Q: What does r2SCAN give for weberite-type Dy$_{3}$O$_{7}$Ta (space group C222$_{1}$)?
A: The bulk modulus is 155 GPa.

Q: What does PBEsol give for tetragonal Hg$_{2}$Se$_{4}$Si (space group I$\bar{4}$2m) (on the lattice of Hg2SiS4)?
A: The bulk modulus is 55 GPa.

Q: What does r2SCAN+rVV10 give for Ba2GaSe4 (space group P21/c)?
A: The bulk modulus is 36 GPa.

Task: estimate the PBEsol result for monoclinic AsBe$_{2}$P$_{3}$Si$_{2}$ (space group C2).
Answer: bulk modulus 94 GPa

Q: What does PBEsol+D3 give for rhombohedral Bi$_{2}$TeZn (space group R3m)?
A: The bulk modulus is 41 GPa.

Task: estimate the r2SCAN result for tetragonal Ca$_{2}$CuZn$_{7}$ (space group P$\bar{4}$m2).
Answer: bulk modulus 62 GPa

Q: What does EAM (force field) give for tetragonal FeNi$_{2}$Ti (space group I4/mmm) (on the lattice of TiFePt2)?
A: The bulk modulus is 73 GPa.

Q: What does r2SCAN give for cubic CoInPdSc (space group F$\bar{4}$3m)?
A: The bulk modulus is 122 GPa.

Q: What does r2SCAN give for monoclinic PdSnY$_{2}$ (space group P2$_{1}$/m)?
A: The bulk modulus is 77 GPa.

Task: estimate the r2SCAN result for rhombohedral GeIn$_{2}$O$_{6}$Zn (space group R3).
Answer: bulk modulus 152 GPa

Task: estimate the r2SCAN result for trigonal Fe$_{8}$Mo$_{3}$Nb (space group P3m1).
Answer: bulk modulus 199 GPa

Task: estimate the r2SCAN result for hexagonal AsCo$_{3}$Ge$_{2}$Sc$_{3}$ (space group P$\bar{6}$2m).
Answer: bulk modulus 124 GPa